Calculated properties

When HfTe5 [Cm] is calculated with r2SCAN and r2SCAN+rVV10, the maximum polar LO phonon wavenumber is 187 cm-1.
When orthorhombic rubidium hafnium fluoride RbHfF5 [Cmce] is calculated with r2SCAN, the maximum polar LO phonon wavenumber is 590 cm-1.
When NaCoH2BP2O9 [P21/c] is calculated with r2SCAN+U and HSE06, the maximum polar LO phonon wavenumber is 3592 cm-1.
We ran r2SCAN on monoclinic calcium hafnium zirconium nitride Ca3Hf2ZrN6 [C2/m] and found that its maximum polar LO phonon wavenumber is 614 cm-1.
We ran r2SCAN and r2SCAN+rVV10 on K2SmP2S7 [C2] and found that its maximum polar LO phonon wavenumber is 648 cm-1.
When Na4HgP2 [R-3m] is calculated with r2SCAN and r2SCAN+rVV10, the maximum polar LO phonon wavenumber is 377 cm-1.
When Na3SbS4 [I-43m] is calculated with r2SCAN, the maximum polar LO phonon wavenumber is 398 cm-1.
When paralaurionite (lead chloride hydroxide) is calculated with r2SCAN and r2SCAN+rVV10, the maximum polar LO phonon wavenumber is 3726 cm-1.
When cubic magnesium manganese selenide Mg6MnSe8 [Fm-3m] is calculated with r2SCAN and HSE06, the maximum polar LO phonon wavenumber is 306 cm-1.
When monoclinic Ag2HgS2Se2Si [C2] is calculated with r2SCAN, the maximum polar LO phonon wavenumber is 524 cm-1.
We ran r2SCAN+U and HSE06 on orthorhombic cesium nickel fluoride Cs4Ni3F10 [Cmce] and found that its maximum polar LO phonon wavenumber is 482 cm-1.
When monoclinic samarium magnesium iridium oxide Sm2MgIrO6 [P2_1/c] is calculated with PBEsol+U, the maximum polar LO phonon wavenumber is 668 cm-1.
We ran r2SCAN on Ca3BiO3Cl3 [Pnma] and found that its maximum polar LO phonon wavenumber is 620 cm-1.
We ran r2SCAN on orthorhombic barium holmium zinc oxide BaHo2ZnO5 [Pnma] and found that its maximum polar LO phonon wavenumber is 608 cm-1.
When monoclinic barium copper zirconium sulfide Ba2Cu2ZrS5 [C2/m] is calculated with r2SCAN, the maximum polar LO phonon wavenumber is 334 cm-1.
When KSb2 [C2/m] is calculated with r2SCAN and r2SCAN+rVV10, the maximum polar LO phonon wavenumber is 172 cm-1.